Within SevenNet-0 (machine-learned potential), Sr6CTeCl6 in P4/mmm is found to have a unit cell volume (14 atoms) of 442.1 Å³ and a volume per atom of 31.58 Å³. Within PET-OMAD-S (machine-learned potential), TiAl5 in R-3c is found to have a unit cell volume (hexagonal axes, 36 atoms) of 568.8 Å³ and a volume per atom of 15.80 Å³.